Calculated properties

We ran MACE-MPA-0 (machine-learned potential) on Be2YNbSi2 in P-3m1 and found that its unit cell volume is 89.48 Å³, its number of atoms in the cell is 6 and its volume per atom is 14.91 Å³. When olivine lithium iron phosphate is calculated with r²SCAN+D4, the volume of the unit cell (Z = 4) is 285.0 Å³. When KCu4S3 in P4/mmm, tetragonal is calculated with HSE03, the unit cell volume (Z = 1) is 142.1 Å³. When lithium tetrafluoroborate in I-42m, tetragonal is calculated with DFT-r2SCAN, the cell volume (Z = 2) is 123.7 Å³. We ran DFT-PBEsol on In3AlAsSb3 in R3m, rhombohedral and found that its unit cell volume (hexagonal axes) is 602.3 Å³ and its number of atoms in the cell is 24. When AgCuAl in P2_1/m, monoclinic is calculated with EAM (force field), the unit cell volume (Z = 2) is 93.05 Å³. When CsLiPb2Cl6 in P4/mmm is calculated with DFT (LDA), the conventional cell volume (10 atoms) is 337.3 Å³. We ran PET-OMat-S (machine-learned potential) on CoPt2Pd in P4/mmm and found that its cell volume V is 57.76 Å³ and its number of atoms in the cell is 4. When BaIn2SiGe in I4mm is calculated with PET-OMat-S (machine-learned potential), the unit-cell volume is 274.9 Å³, the number of atoms in the cell is 10 and the volume per atom is 27.49 Å³. We ran DFT-r2SCAN on WV2C in Cmcm and found that its volume of the conventional unit cell is 180.9 Å³, its number of formula units Z is 4 and its volume per atom is 11.31 Å³. When ruthenium tetraphosphide in C222_1, orthorhombic is calculated with LDA+U, the conventional cell volume (20 atoms) is 302.6 Å³. We ran DFT-PBEsol on Pb3SeO4I2 in Amm2, orthorhombic and found that its cell volume is 427.7 Å³ and its number of formula units Z is 2. We ran DFT-r2SCAN on La3Cu4Al4 in I-43m, cubic and found that its unit cell volume (Z = 2) is 455.6 Å³. We ran DFT-r2SCAN on In2AlGaN3As in Cm, monoclinic and found that its conventional cell volume (16 atoms) is 252.3 Å³. We ran DFT-HSE06 on La3(B3O6)(BH4)2(BO3)(OH) in Pm, monoclinic and found that its conventional cell volume (28 atoms) is 369.3 Å³ and its volume per atom is 13.19 Å³. We ran r²SCAN+rVV10 on Pt4Hf3S14 in P-3 and found that its unit cell volume is 919.0 Å³, its number of formula units Z is 2 and its volume per atom is 21.88 Å³.